{"formula": "post-perovskite magnesium metagermanate", "xc": "r2SCAN", "strong-absorption onset (α = 10 μm⁻¹) [eV]": 5.212, "optical reflectivity at a wavelength of 589 nm [%]": 9.949, "refractive index n (λ = 589 nm)": 1.921, "extinction coefficient at 589 nm": 0.000, "refractive index n (λ = 193 nm)": 2.192, "extinction coefficient at 193 nm": 0.244, "lab value": "MgGeO3 (phase not stated): refractive index = 1.741 (at 589 nm, least principal value)"}
{"formula": "tetragonal AlTlPo2", "sg": "#140", "case": "biaxially strained by +1.5% in the (001) plane", "xc": "r2SCAN", "strong-absorption onset (α = 10 μm⁻¹) [eV]": 1.756, "optical reflectivity at a wavelength of 589 nm [%]": 38.34, "refractive index n (λ = 589 nm)": 4.085, "extinction coefficient at 589 nm": 0.803, "refractive index n (λ = 193 nm)": 1.189, "extinction coefficient at 193 nm": 2.273}
{"formula": "cubic MgTe (magnesium telluride)", "sg": "#225", "xc": "HSE06", "strong-absorption onset (α = 10 μm⁻¹) [eV]": 3.200, "optical reflectivity at a wavelength of 589 nm [%]": 24.97, "refractive index n (λ = 589 nm)": 2.998, "extinction coefficient at 589 nm": 0.000, "refractive index n (λ = 193 nm)": 1.925, "extinction coefficient at 193 nm": 2.834}
{"formula": "monoclinic AgLa3O6", "sg": "#10", "xc": "HSE12", "strong-absorption onset (α = 10 μm⁻¹) [eV]": 3.530, "optical reflectivity at a wavelength of 589 nm [%]": 14.99, "refractive index n (λ = 589 nm)": 2.263, "extinction coefficient at 589 nm": 0.000, "refractive index n (λ = 193 nm)": 1.928, "extinction coefficient at 193 nm": 0.262}
{"formula": "hexagonal Zn2Cs2AsP", "sg": "#187", "xc": "LDA", "strong-absorption onset (α = 10 μm⁻¹) [eV]": 1.360, "optical reflectivity at a wavelength of 589 nm [%]": 33.65, "refractive index n (λ = 589 nm)": 3.326, "extinction coefficient at 589 nm": 1.155, "refractive index n (λ = 193 nm)": 1.263, "extinction coefficient at 193 nm": 1.630}
{"formula": "trigonal Cs6OTe2", "sg": "#164", "case": "pressure: 0.5 GPa", "xc": "mTASK", "strong-absorption onset (α = 10 μm⁻¹) [eV]": 5.080, "optical reflectivity at a wavelength of 589 nm [%]": 8.169, "refractive index n (λ = 589 nm)": 1.800, "extinction coefficient at 589 nm": 0.000, "refractive index n (λ = 193 nm)": 2.067, "extinction coefficient at 193 nm": 0.978}
{"formula": "orthorhombic ReRb3O4", "sg": "#44", "case": "+1.2% uniaxial deformation along [001]", "xc": "r2SCAN", "strong-absorption onset (α = 10 μm⁻¹) [eV]": 3.284, "optical reflectivity at a wavelength of 589 nm [%]": 12.88, "refractive index n (λ = 589 nm)": 2.119, "extinction coefficient at 589 nm": 0.028, "refractive index n (λ = 193 nm)": 1.287, "extinction coefficient at 193 nm": 0.669}
{"formula": "orthorhombic GaIn5As3Sb3", "sg": "#25", "xc": "TASK", "strong-absorption onset (α = 10 μm⁻¹) [eV]": 1.888, "optical reflectivity at a wavelength of 589 nm [%]": 34.22, "refractive index n (λ = 589 nm)": 3.679, "refractive index n (λ = 193 nm)": 1.372, "extinction coefficient at 193 nm": 2.327}
{"formula": "tetragonal AlAs (aluminium arsenide)", "sg": "#136", "xc": "LDA", "strong-absorption onset (α = 10 μm⁻¹) [eV]": 2.554, "optical reflectivity at a wavelength of 589 nm [%]": 34.16, "refractive index n (λ = 589 nm)": 3.808, "extinction coefficient at 589 nm": 0.130, "refractive index n (λ = 193 nm)": 1.137, "extinction coefficient at 193 nm": 2.622, "lab value": "AlAs (F-43m): refractive index = 3.1 (at 676.6 nm)"}
{"formula": "Sr3WS6", "sg": "C2/m", "xc": "PBEsol", "strong-absorption onset (α = 10 μm⁻¹) [eV]": 0.752, "optical reflectivity at a wavelength of 589 nm [%]": 28.73, "refractive index n (λ = 589 nm)": 1.815, "extinction coefficient at 589 nm": 1.504, "refractive index n (λ = 193 nm)": 1.981, "extinction coefficient at 193 nm": 1.787}
{"formula": "monoclinic NbAlSc2O7", "sg": "#12", "case": "C2/m configuration, 100% heteroatomic pairs", "xc": "HSE06", "strong-absorption onset (α = 10 μm⁻¹) [eV]": 5.899, "optical reflectivity at a wavelength of 589 nm [%]": 9.920, "refractive index n (λ = 589 nm)": 1.919, "extinction coefficient at 589 nm": 0.000, "refractive index n (λ = 193 nm)": 2.554, "extinction coefficient at 193 nm": 0.484}
{"formula": "scheelite-type lutetium vanadate", "xc": "PBEsol", "strong-absorption onset (α = 10 μm⁻¹) [eV]": 3.083, "optical reflectivity at a wavelength of 589 nm [%]": 19.43, "refractive index n (λ = 589 nm)": 2.576, "extinction coefficient at 589 nm": 0.000, "refractive index n (λ = 193 nm)": 2.172}
{"formula": "LaAlTiO5", "sg": "C2/c", "case": "on the lattice of LaAlSiO5", "xc": "PBEsol", "strong-absorption onset (α = 10 μm⁻¹) [eV]": 4.628, "optical reflectivity at a wavelength of 589 nm [%]": 15.00, "refractive index n (λ = 589 nm)": 2.264, "extinction coefficient at 589 nm": 0.000, "refractive index n (λ = 193 nm)": 2.426, "extinction coefficient at 193 nm": 1.202}
{"formula": "paratellurite (tellurium(IV) oxide)", "case": "biaxially strained by +2% in the (001) plane", "xc": "r2SCAN", "strong-absorption onset (α = 10 μm⁻¹) [eV]": 3.737, "optical reflectivity at a wavelength of 589 nm [%]": 16.77, "refractive index n (λ = 589 nm)": 2.387, "extinction coefficient at 589 nm": 0.000, "refractive index n (λ = 193 nm)": 1.844, "extinction coefficient at 193 nm": 1.425, "lab value": "unstrained TeO2 (P41212): refractive index = 2.35"}
{"formula": "AgCuZnSiSe4", "sg": "I-4", "xc": "r2SCAN+rVV10", "strong-absorption onset (α = 10 μm⁻¹) [eV]": 2.133, "optical reflectivity at a wavelength of 589 nm [%]": 27.00, "refractive index n (λ = 589 nm)": 3.090, "extinction coefficient at 589 nm": 0.451, "refractive index n (λ = 193 nm)": 2.308, "extinction coefficient at 193 nm": 1.782}
{"formula": "tetragonal WNbNaO6", "sg": "#113", "xc": "HSE06", "strong-absorption onset (α = 10 μm⁻¹) [eV]": 4.627, "optical reflectivity at a wavelength of 589 nm [%]": 13.32, "refractive index n (λ = 589 nm)": 2.149, "extinction coefficient at 589 nm": 0.000, "refractive index n (λ = 193 nm)": 2.267, "extinction coefficient at 193 nm": 1.346}
{"formula": "Rb2InBiBr6", "sg": "Fm-3m", "xc": "r2SCAN", "strong-absorption onset (α = 10 μm⁻¹) [eV]": 1.680, "optical reflectivity at a wavelength of 589 nm [%]": 27.89, "refractive index n (λ = 589 nm)": 2.677, "extinction coefficient at 589 nm": 1.153, "refractive index n (λ = 193 nm)": 1.457, "extinction coefficient at 193 nm": 0.517}
{"formula": "triclinic InSeO3H", "sg": "#2", "xc": "DD-r2SCANH", "strong-absorption onset (α = 10 μm⁻¹) [eV]": 5.404, "optical reflectivity at a wavelength of 589 nm [%]": 9.944, "refractive index n (λ = 589 nm)": 1.921, "extinction coefficient at 589 nm": 0.000, "refractive index n (λ = 193 nm)": 2.419, "extinction coefficient at 193 nm": 0.498}
{"formula": "MgPb5Se6", "sg": "R32", "xc": "HSE06", "strong-absorption onset (α = 10 μm⁻¹) [eV]": 2.360, "optical reflectivity at a wavelength of 589 nm [%]": 33.63, "refractive index n (λ = 589 nm)": 3.713, "extinction coefficient at 589 nm": 0.405, "refractive index n (λ = 193 nm)": 0.999, "extinction coefficient at 193 nm": 1.715}
{"formula": "monoclinic LiP3O8", "sg": "#12", "xc": "HSE06", "remark": "doubtful: it relaxed to a cell whose proportions differ from the given one's by over 8%", "strong-absorption onset (α = 10 μm⁻¹) [eV]": 8.895, "optical reflectivity at a wavelength of 589 nm [%]": 4.293, "refractive index n (λ = 589 nm)": 1.523, "extinction coefficient at 589 nm": 0.000, "refractive index n (λ = 193 nm)": 1.628, "extinction coefficient at 193 nm": 0.000}